MS-PBEl gives monoclinic Cd₂HfO₄ (C2/m, No. 12) a unit cell volume of 198.2 Å³ and a number of atoms in the cell of 14.

r2SCAN meta-GGA predicts that trigonal AgGa(SeO₄)₂ (P-3, No. 147) has a unit cell volume of 153.5 Å³ and a number of formula units Z of 1.

PET-MAD-S 1.6 (machine-learned potential) gives tetragonal Sc₂AlN₃ (I4/mmm, No. 139) a unit cell volume of 124.8 Å³, a number of atoms in the cell of 12 and a volume per atom of 10.40 Å³.

r2SCAN meta-GGA predicts that orthorhombic ZnAu₂Br₄ (Ima2, No. 46) has a unit cell volume (Z = 4) of 886.8 Å³.

DFT (PBEsol) predicts that orthorhombic ZnSnPSb (I2₁2₁2₁, No. 24) has a unit cell volume of 421.9 Å³ and a number of formula units Z of 4.

r2SCAN+rVV10 predicts that Ga2BiTe (P4/mmm) has a unit cell volume (4 atoms) of 101.0 Å³.

DFT (PBEsol) gives tetragonal KLa₂Au₄ (I4/mmm, No. 139) a unit cell volume of 368.3 Å³ and a number of atoms in the cell of 14.

DFT (PBEsol) gives triclinic CaAuF₅ (P-1, No. 2) a unit cell volume of 122.4 Å³ and a number of atoms in the cell of 7.

DFT (PBE) predicts that indium phosphide (InP) has a unit cell volume of 211.1 Å³ and a number of formula units Z of 4.

MACE-MPA-0 (machine-learned potential) gives cubic ordered Mg₀.₅Zn₀.₅Rh₂O₄ (F-43m, No. 216) a unit cell volume of 648.8 Å³ and a number of atoms in the cell of 56.

r2SCAN+rVV10 gives rhombohedral ordered Sc₀.₅Al₀.₅N (R-3m, No. 166) a unit cell volume (hexagonal axes) of 117.2 Å³ and a number of atoms in the cell of 12.

AM05 predicts that monoclinic Ga₂SSe₂ (C2/m, No. 12) has a unit cell volume of 441.2 Å³ and a number of formula units Z of 4.

r2SCAN meta-GGA predicts that monoclinic iron vanadate (FeVO₄) (Cc, No. 9) has a unit cell volume of 247.9 Å³, a number of atoms in the cell of 24 and a volume per atom of 10.33 Å³.

DFT (PBEsol) gives orthorhombic Ag₃Cu₃Ga₂ (Pmmm, No. 47) a unit cell volume (Z = 1) of 114.1 Å³.

r2SCAN meta-GGA gives delta-tantalum nitride a unit cell volume of 84.96 Å³ and a number of atoms in the cell of 8.

r2SCAN+rVV10 gives orthorhombic ordered AuI₀.₅Cl₀.₅ (Cmm2, No. 35) a unit cell volume (8 atoms) of 227.2 Å³ and a volume per atom of 28.40 Å³.